- PbFCl-type strontium fluorobromide: DFT-r2SCAN energy above the convex hull 0.0 meV per atom, cohesive energy of the solid 4.72 eV/atom, crystal density 4.70 g/cm3
- TaCu$_3$Zn$_2$ (space group P4/mmm, #123): DFT-HSE06 atomic volume 13.7 Å³ per atom
- RhNi$_2$Zn$_3$ (space group P4/mmm, #123): DFT-PBEsol lowest ω$_{opt}$(Γ) (< 0 if imaginary) 119.6 cm-1
- NiTa on amorphous HfO2: DFT-r2SCAN (remark: a learned potential made the glass; this method failed a lab check: effective work function on HfO₂) Φ$_m$,eff 3.869 eV
- chromium(III) fluoride (space group R$\bar{3}$c, #167): r2SCAN, quasi-harmonic to first order mean linear thermal expansion coefficient at room temperature from r2SCAN 18.1 ppm/°C, mode-averaged Grüneisen parameter at room temperature calculated with the r²SCAN functional 0.63, r2SCAN thermal pressure coefficient at room temperature 1.73 MPa/K
- PbZnBP$_2$O$_9$ (space group P$\bar{1}$, #2): DFT-r2SCAN spin contribution to the total magnetic moment with SOC 1.00 μB per formula unit
- Rb$_2$PdPoO$_6$ (space group P$\bar{3}$m1, #164): DFT-r2SCAN V$_{zz}$(O) -14.2 ×10²¹ V/m², electric field gradient asymmetry η at the oxygen nucleus 0.34, O NQCC (absolute value) 8.81 MHz, highest zero-field quadrupole resonance frequency of the O nuclei 2.59 MHz
- Gd$_3$GaO (space group Pm$\bar{3}$m, #221): DFT-PBEsol (remark: not the ground state) magnetic moment per atom 4.26 Bohr magnetons per atom
- Ta4AlW5 (space group P4/mmm), -1% biaxial strain in the (001) plane: DFT-r2SCAN strain perpendicular to the (001) plane 1.004 %
- bixbyite indium oxide (space group Ia$\bar{3}$, #206), nitrogen interstitial defect: r2SCAN with HSE06 band edges (remark: further charges may be stable) trap level E$_t$ − E$_v$ (2+/+) 1.64 eV, trap depth E$_c$ − E$_t$ (2+/+) 0.95 eV, trap level E$_t$ − E$_v$ (+/0) 2.19 eV, trap depth E$_c$ − E$_t$ (+/0) 0.41 eV
- ThTlInF$_6$ (space group P$\bar{6}$, #174): DD-PBE0 calculated energy band gap 4.34 eV
- P2$_1$/m HfSe$_3$(001) covered by I4/mmm Ca$_4$P$_2$O(001): r2SCAN+rVV10 with HSE06 band edges valence band step from HfSe$_3$ to Ca$_4$P$_2$O 0.122 eV, conduction band step from HfSe$_3$ to Ca$_4$P$_2$O 1.33 eV
- C$_{16}$H$_{20}$O$_2$ (space group P$\bar{1}$, #2): r2SCAN+rVV10 hole effective mass at 6° from the normal to the bc plane 2.1 m₀, effective mass of holes at 8° to the b-axis 6.8 m₀, hole eff. mass (6° from ab-plane normal) 25 m₀
- D022 TaAl3 (space group I4/mmm): DFT-PBEsol lowest ω$_{opt}$(Γ) (< 0 if imaginary) 162.8 cm-1
- Rb$_2$KNa$_3$Br$_6$ (space group C2/m, #12): r2SCAN+SOC electronic band gap at the r2SCAN+SOC level 4.75 eV
- Sc$_4$Ru$_2$GaSn (space group R$\bar{3}$m, #166), cadmium incorporated on the gallium sublattice, on 1 of 4 sublattice sites: optB86b-vdW (remark: doubtful: it includes the strain energy of another functional's geometry) substitution energy 0.84 eV
- rhombohedral antimony triiodide(10$\bar{1}$1), I termination above I and Sb: r2SCAN+rVV10 surface formation energy 0.22 J/m^2
- Hf$_4$BN$_3$ (space group Pm$\bar{3}$m, #221): PET-OMAD-S (machine-learned potential) isotropic shear modulus μ (Hill approximation) 159.6 GPa, Hill-averaged Young's modulus 390.4 GPa, elastic constant C$_{11}$ 516.3 GPa, elastic constant C$_{12}$ 94.56 GPa, elastic constant C$_{44}$ 132.3 GPa, Poisson's ratio (Voigt–Reuss–Hill average) 0.223
- Hf$_4$NS$_5$ (space group C2/m, #12): DFT-r2SCAN density of states at the Fermi level with spin-orbit coupling 0.22 per eV per atom, cohesive energy E$_c$ including the spin-orbit interaction 6.08 eV/atom
- P$\bar{3}$m1 HfS$_2$(0001) covered by P$\bar{3}$m1 HfSe$_2$(0001): r2SCAN+rVV10 work of separation W$_{sep}$ 0.330 J/m^2, shortest interatomic distance across the interface 3.67 angstrom, interface dipole potential step ΔV 0.0267 eV
- Ba$_3$PbMn$_3$O$_{10}$ (space group Cmc2$_1$, #36): DFT-r2SCAN crystal density 6.64 g/cm3, formation energy ΔE$_{cp}$ relative to the most competing phases 45 meV per atom, cohesive energy of the solid 5.18 eV/atom
- BaSr$_2$Zn$_2$ (space group P4/mbm, #127): DFT-r2SCAN 11 component of the elastic stiffness tensor in Voigt notation 34.8 GPa, 12 component of the elastic stiffness tensor in Voigt notation 11.0 GPa, 13 component of the elastic stiffness tensor in Voigt notation 15.8 GPa, 33 component of the elastic stiffness tensor in Voigt notation 27.7 GPa, 44 component of the elastic stiffness tensor in Voigt notation 13.2 GPa, 66 component of the elastic stiffness tensor in Voigt notation 11.6 GPa
- C$_{16}$H$_{20}$MnN$_8$O$_6$ (space group P$\bar{1}$, #2): r2SCAN+rVV10 24 component of the elastic stiffness tensor in Voigt notation 2.5 GPa, 25 component of the elastic stiffness tensor in Voigt notation 0.3 GPa, 26 component of the elastic stiffness tensor in Voigt notation 3.1 GPa, 34 component of the elastic stiffness tensor in Voigt notation -13.3 GPa, 35 component of the elastic stiffness tensor in Voigt notation -31.1 GPa, 36 component of the elastic stiffness tensor in Voigt notation 9.4 GPa
- SiSn (space group P63mc): MACE-MPA-0 (machine-learned potential) lowest ω$_{opt}$(Γ) (< 0 if imaginary) 26.54 cm-1